Simulation summary

Y2ScRu (space group Imm2) / r2SCAN meta-GGA / field gradient Vzz (Sc): 3.18 ×10²¹ V/m² / field gradient's asymmetry (Sc): 0.09 / quadrupole coupling size (Sc): 16.9 MHz / highest NQR line (Sc): 3.63 MHz / field gradient Vzz (Ru): -8.64 ×10²¹ V/m² / field gradient's asymmetry (Ru): 0.90
ScZnGa (space group P-6m2) / r2SCAN meta-GGA / states at the Fermi level per eV per atom of its element (Sc 3d): 1.16 / states at the Fermi level per eV per atom of its element (Zn 3d): 0.019 / states at the Fermi level per eV per atom of its element (Ga 4s): 0.009 / states at the Fermi level per eV per atom of its element (Ga 4p): 0.24
Tm2Te5O13 (space group P-1) / r2SCAN+rVV10 / electrons per atom (filled shells, O 2p): 5.0 / band centre from the valence band top (filled shells, O 2p): -2.74 eV
Ca3CuRhO6 (space group C2/c), at 300 K / r2SCAN meta-GGA / cubic forces at classical thermal displacements percent of harmonic: 16 / four phonon percent of heat carrying phonons scattering: 7 / tunnelling percent of conductivity: 14
PbFe4TeO9 (space group Pmc21) / r2SCAN meta-GGA / bulk modulus: 80 GPa
SrYF5 (space group C2/c), Y vacancy / r2SCAN with HSE06 band edges / zero phonon line (electron capture at charge -2): 6.76 eV / relaxation energy (electron capture at charge -2): 2.91 eV / mean phonon energy (electron capture at charge -2): 52 meV / lower bound on the Huang Rhys factor (electron capture at charge -2): 55.9 / classical barrier to nonradiative capture (electron capture at charge -2): 1.28 eV / emission peak if radiative (electron capture at charge -2): 3.85 eV
ordered PdGe0.2Si0.8 (space group P4/mmm), on the lattice of Ru5GeSi4 / DFT-LDA (remark: doubtful) / density of states within about 0.2 eV of the Fermi level: 0.314 states/eV per atom
C20H40CuN6O8 (space group P-1) / r2SCAN+rVV10 / mean Bader basin volume (N): 13.3 Å³ / mean Bader basin volume (H): 4.8 Å³ / mean Bader basin volume (Cu): 10.1 Å³ / mean Bader basin volume (C): 8.8 Å³ / mean Bader basin volume (O): 18.0 Å³
Pd6Pt3Sn (space group P21/m) / r2SCAN meta-GGA / states at Fermi level with spin-orbit coupling: 1.09 per eV per atom
rhombohedral BiAlO3, native Al interstitial / DD-RSH-CAM / transition level above valence band (+3/+1): 4.00 eV / transition level below conduction band (+3/+1): 0.69 eV / transition level above valence band (+1/0): 4.05 eV / transition level below conduction band (+1/0): 0.64 eV
Zr5FeSn3 (space group P63/mcm) / r2SCAN meta-GGA / formation energy: -0.5 eV per atom
KHf(CO3)(PO4) (space group P21) / r2SCAN meta-GGA / quadrupole coupling size (Hf): 943 MHz / highest NQR line (Hf): 189 MHz / field gradient Vzz (C): 2.71 ×10²¹ V/m² / field gradient's asymmetry (C): 0.67 / field gradient Vzz (P): -0.83 ×10²¹ V/m² / field gradient's asymmetry (P): 0.67
MgCN2 (space group R-3m), Si on N's site / r2SCAN with HSE06 band edges (remark: further charges may be stable) / emission width at 300 K (electron capture at charge 0): 0.64 eV
CsAlP2Se6S (space group C2) / r2SCAN+rVV10 / energy above hull: 7 meV/atom / cohesive energy: 3.40 eV/atom / density: 3.93 g/cm³
Ga4SnSb2Se (space group I-42m), (110) surface, ending in half a plane of Ga2Sb2 over Ga2SnSe, from the bulk band edges / r2SCAN+rVV10 / surface electron affinity: 4.5 eV
Ca2PdAu (space group Fm-3m) / HSE06 hybrid DFT / calculated band gap: 0.0 eV
Ta2O5-HfO2 glass (43.9 mol% Ta2O5, balance HfO2) / r2SCAN+rVV10 (remark: a learned potential made the glass) / density: 8.014 g/cm³ / Young's modulus: 109.155 GPa / mean coordination of the cations: 5.898 / mean bond length: 2.020 Å / formation energy: -3.259 eV/atom
Nb3Al5 (space group Pmmm) / DFT (PBEsol) / elastic Debye temperature: 488.1 K
SrCdIn4 (space group Cmcm) / r2SCAN meta-GGA / magnetic moment: 0.0 μB per atom
film of Cu2GeSe3(010) [Cc] on AgCl(110) [Fm-3m] / r2SCAN+rVV10 / work of separation: 0.76 J/m² / shortest distance across: 2.42 Å / interface dipole: -0.16 eV
C6H14Cl4CoP2 (space group P21/c) / rVV10 / volume: 11 Å³ per atom
Ti2TaPt (space group Ama2) / r2SCAN meta-GGA / field gradient Vzz (Ta): 28.4 ×10²¹ V/m² / field gradient's asymmetry (Ta): 0.08 / quadrupole coupling size (Ta): 2180 MHz / highest NQR line (Ta): 467 MHz
BaSrMgNbO6 (space group F-43m) / r2SCAN meta-GGA / absorption of a small sphere in water (400 to 700 nm): 0.60 μm²/μm³ / absorption of a small sphere in water (700 to 1350 nm): 11 μm²/μm³
Cu2HgGeTeS3 (space group Cm), Mo on Cu's site / the study of a defect (r2SCAN, along one configuration coordinate) / width of the defect's emission band at half its height, at 300 K: 0.22 eV / defect's Huang-Rhys factor: 9.7